Calculated properties

HSE predicts that monoclinic C14H10Br2N2 in #14 has a calculated VBM–CBM gap of 3.0 eV.
r²SCAN predicts that fergusonite-type EuTaO4 has a calculated VBM–CBM gap of 0.6 eV.
HSE gives orthorhombic Mg3TaNb2Pt6 intermetallic in #65 a calculated VBM–CBM gap of 0.0 eV.
HISS gives monoclinic V3Zn6Al2Ga intermetallic in #12 (pressure: 4 GPa) a calculated VBM–CBM gap of 0.0 eV.
HSE predicts that tetragonal Ti2Cu3 intermetallic in #139 ((001) in-plane biaxial strain of +1%) has a calculated VBM–CBM gap of 0.0 eV.
HSE gives C4H9CdCl3N2O in P21/c a calculated VBM–CBM gap of 5.4 eV.
HSE gives rhombohedral Rb3TeO3F3 in #146 a calculated VBM–CBM gap of 4.6 eV.
r²SCAN predicts that orthorhombic CaPtPb intermetallic in #62 has a calculated VBM–CBM gap of 0.0 eV.
HSE12 predicts that the (010) surface of YScGe2 in Pmc21 (5.6 Å film) has a calculated VBM–CBM gap of 0.0 eV.
r2SCAN+rVV10 gives C19H16O2 in P-1 a calculated VBM–CBM gap of 3.2 eV.
HSE predicts that tetragonal ordered SrS0.5Se0.5 in #123 (-2.25% biaxial strain parallel to (110), zero out-of-plane strain) has a calculated VBM–CBM gap of 3.1 eV.
GW (G0W0@r2SCAN) predicts that tetragonal Sr4SbAsO in #107 has a calculated VBM–CBM gap of 2.2 eV.
HSE gives trigonal NaLiUCl6 (sodium lithium uranium chloride) in #163 a calculated VBM–CBM gap of 3.3 eV.
HSE predicts that monoclinic K2LiVBr6 (potassium lithium vanadium bromide) in #12 has a calculated VBM–CBM gap of 2.8 eV.
r2SCAN+rVV10 gives monoclinic NbTcS4 (niobium technetium sulfide) in #6 a calculated VBM–CBM gap of 0.5 eV.
G0W0 with spin-orbit coupling gives LiCaAs in Pnma a calculated VBM–CBM gap of 2.3 eV.
HSE gives Ca2Ir2Al7Cd in P2/m a calculated VBM–CBM gap of 0.0 eV.
r2SCAN+rVV10 gives triclinic C15H18N2O2 in #2 a calculated VBM–CBM gap of 3.4 eV.
HSE predicts that cubic VCr2 intermetallic in #227 has a calculated VBM–CBM gap of 0.0 eV.
HSE gives tetragonal CsKHgO2 (cesium potassium mercury oxide) in #107 a calculated VBM–CBM gap of 3.4 eV.
HSE gives Bi2Pt2O7 pyrochlore a calculated VBM–CBM gap of 2.1 eV.
HSE predicts that K3CrPu2S6 in C2/m has a calculated VBM–CBM gap of 1.6 eV.
HSE gives monoclinic CrP2O7 in #4 a calculated VBM–CBM gap of 2.1 eV.
HSE predicts that Hf3TiN4 in R-3m has a calculated VBM–CBM gap of 0.0 eV.